Simulation summary

crystal & space group & method & result \\
\hline
YNiSn4 & Cmmm, No. 65 & DFT (r2SCAN) & number of 5p electrons per tin atom in filled states 2.7; occupied Sn 5p band centre relative to EF -3.42 eV \\
SnGeO4 & I-4m2 & RPA@r²SCAN & heat of formation -1.76 eV per atom \\
RuIrZnGa & F-43m, No. 216 & DFT (r2SCAN) & modulus of elasticity in shear 98.5 GPa; E-modulus 259 GPa; transverse contraction ratio 0.31; D_calc 13.2 g/cm3; bulk modulus 230 GPa; universal anisotropy 0.48 \\
Tl2HgGeSe4 & I-42m & r²SCAN+rVV10 & average net Bader charge per Tl atom 0.57 e; average net Bader charge per Hg atom 0.43 e; average net Bader charge per Ge atom 1.02 e; average net Bader charge per Se atom -0.65 e \\